First-principles data

1. BaMg2InGa [#107]: DFT-r2SCAN conventional cell volume 278.3 Å³, number of formula units Z 2
2. Rb2AgLuF6 [#14]: DFT-HSE06 conventional cell volume (20 atoms) 375.4 Å³
3. Fr2KAsH2F4 [#139]: PET-MAD-S 1.6 (machine-learned potential) unit cell volume (Z = 2) 411.7 Å³
4. FePt2Ni8 [#12]: SevenNet-0 (machine-learned potential) volume of the conventional unit cell 259.5 Å³, number of formula units Z 2, volume per atom 11.80 Å³
5. Zr2O3Se [#164]: DFT-r2SCAN cell volume 177.0 Å³, number of atoms in the cell 12, volume per atom 14.75 Å³
6. Zn3As2O8 [#2]: DFT-HSE06 cell volume V (13 atoms) 161.3 Å³
7. CrBe3 [Pm-3m]: DFT-r2SCAN conventional cell volume (4 atoms) 34.76 Å³
8. Hf3Ir2Au3 [#189]: DFT-r2SCAN cell volume V 146.2 Å³, number of formula units Z 1
9. Ca4S3Se [#123]: r2SCAN+SOC unit cell volume 190.9 Å³, number of atoms in the cell 8
10. Ti2VNi [P4/mmm]: HISS volume of the conventional unit cell (4 atoms) 55.73 Å³
11. Zn2AuGaSe4 [I-42m]: DFT-r2SCAN volume of the unit cell (16 atoms) 377.5 Å³
12. In5Al2PAs6 [Imm2]: DFT-PBE cell volume 771.1 Å³, number of formula units Z 2
13. ScAl3C3 [P63/mmc]: r2SCAN+rVV10 volume of the unit cell 161.6 Å³, number of formula units Z 2
14. Li2WO4 [R-3]: DFT-r2SCAN unit cell volume (hexagonal axes) 1700 Å³, number of atoms in the cell 126, volume per atom 13.49 Å³
15. NiCu2Ag2 [#8]: mBEEF cell volume (Z = 2) 135.1 Å³, volume per atom 13.51 Å³
16. K2Se5 [#12]: DFT-PBEsol volume of the unit cell (14 atoms) 388.0 Å³, volume per atom 27.71 Å³
17. LaCuGa3 [#42]: r2SCAN+D3(BJ)-ATM+SOC conventional cell volume 376.1 Å³, number of atoms in the cell 20, volume per atom 18.80 Å³
18. Tl2SnTe [#122]: DFT-PBEsol unit cell volume 613.2 Å³, number of atoms in the cell 16
19. HfTe [#109]: PET-OMat-S (machine-learned potential) cell volume (8 atoms) 189.0 Å³, volume per atom 23.62 Å³
20. La2SnCl2 [R-3m]: optPBE-vdW volume of the conventional unit cell (hexagonal axes) 501.5 Å³, number of formula units Z 3
21. Sc2NbVMg4Sb4 [#21]: DFT-PBEsol volume of the unit cell 502.6 Å³, number of formula units Z 2, volume per atom 20.94 Å³
22. PtZnIn4 [P4/mmm]: DFT-r2SCAN cell volume (6 atoms) 134.0 Å³
23. NaReO2F4 [#113]: r2SCAN+rVV10 cell volume V 220.5 Å³, number of formula units Z 2
24. Hg6S5Se [P3m1]: Stillinger-Weber (force field) unit cell volume (Z = 1) 307.1 Å³
25. Cd2Zn4S3Se3 [#8]: Stillinger-Weber (force field) unit-cell volume (24 atoms) 549.3 Å³
26. beta-FeB: DFT-r2SCAN unit cell volume 65.20 Å³, number of formula units Z 4
27. Ag4Ga2Al3 [P3m1]: DFT-r2SCAN unit cell volume 152.5 Å³, number of formula units Z 1
28. WRhZn [#129]: DFT-r2SCAN conventional cell volume 85.98 Å³, number of formula units Z 2
29. Sr5Mn3As2F10 [#8]: r2SCAN+U conventional cell volume 698.0 Å³, number of atoms in the cell 40, volume per atom 17.45 Å³
30. Cs2NpBr6 [#225]: DFT-PBEsol unit-cell volume (Z = 4) 1317 Å³
31. Pt3GeSi5 [#44]: DFT-PBE volume of the unit cell (18 atoms) 301.5 Å³, volume per atom 16.75 Å³
32. CuAu-I ordered InGaAs2 [P-4m2]: r2SCAN+rVV10 unit cell volume 100.9 Å³, number of atoms in the cell 4